Calculated properties

As2O6Pb (P-31m) (temperature: 300) was studied in r2SCAN, where its lattice thermal conductivity κ_L in the c direction at 300 K from the phonon BTE with the r2SCAN functional equals 3.66 W/m·K.

Within r2SCAN, Cu3GaHgSiTe8Zn2 (P2) is found to have a lattice thermal conductivity κ_L in the c direction at 300 K from the phonon BTE with the r2SCAN functional of 2.78 W/m·K.